Computed values

AlAuNiZr (space group P-6m2, #187) by DFT (r2SCAN) → energy of formation -0.63 eV/atom
KRbLiAs (space group F-43m, #216) by hybrid DFT (HSE06) → energy of formation -0.10 eV/atom
BNO4 (space group P2_1, #4) by r²SCAN+rVV10 → energy of formation -1.14 eV/atom
stannite Cu2ZnSiTe4 (space group I-42m) by r²SCAN+rVV10 → energy of formation -0.21 eV/atom
Bi3Pb6IBr2 (space group C2/m, #12) by DFT (r2SCAN) → energy of formation -0.40 eV/atom
cubic dimagnesium germanide by DFT (PBEsol) → energy of formation -0.29 eV/atom; vs measured: formation enthalpy = -115 kJ/mol (298 K, derived from thermodynamic data)
K7NbAs4 (space group Pmn21) by r²SCAN+rVV10 → energy of formation -0.63 eV/atom
CrWSc (space group Imma, #74) by DFT (r2SCAN) → energy of formation 0.18 eV/atom
YBaBr4 (space group C2/c, #15) by r²SCAN+rVV10 → energy of formation -2.19 eV/atom
Zn4Ag5 (space group I4/mmm, #139) by DFT (r2SCAN) → energy of formation -0.02 eV/atom
caesium manganese bromide (CsMnBr3) (space group P6_3/mmc, #194) by r²SCAN+D4 → energy of formation -1.62 eV/atom
Fe5IrSi2 (space group P-4m2) by SOGGA11 → energy of formation -0.27 eV/atom
SnInAg6 (space group Fm-3m, #225) by rev-vdW-DF2 (remark: doubtful: it includes the strain energy of another functional's geometry) → energy of formation 0.02 eV/atom
Y4SiTe3 (space group Cmmm, #65) by DFT (r2SCAN) → energy of formation -1.47 eV/atom
Nd4N2Cl3 (space group P-3m1, #164) by vdW-DF3-opt2 → energy of formation -1.93 eV/atom
PdCaGe (space group P6_3/mmc, #194) by GAM (remark: doubtful: it relaxed to a cell whose proportions differ from the given one's by over 8%) → energy of formation -0.43 eV/atom
NiSr3Ba (space group Pm-3m, #221) by DFT (r2SCAN) → energy of formation 0.05 eV/atom
NaSbS2 (space group C2/m) by DFT (r2SCAN) → energy of formation -0.78 eV/atom
Co16Hf6Si7 (space group Fm-3m, #225) by DFT (r2SCAN) → energy of formation -0.61 eV/atom
TaIn2BiO8 (space group Cmmm, #65) by DFT (r2SCAN) → energy of formation -1.92 eV/atom
GaAl3N3Bi (space group P3m1, #156) by BEEF-vdW → energy of formation -0.85 eV/atom
TaSe2F (space group Imma, #74) by DFT (PBEsol) → energy of formation -1.04 eV/atom
Ir6RuV (space group P4/mmm, #123) by hybrid DFT (HSE06) → energy of formation -0.27 eV/atom
Ga4Pt2MgCa (space group Amm2, #38) by DFT (r2SCAN) → energy of formation -0.73 eV/atom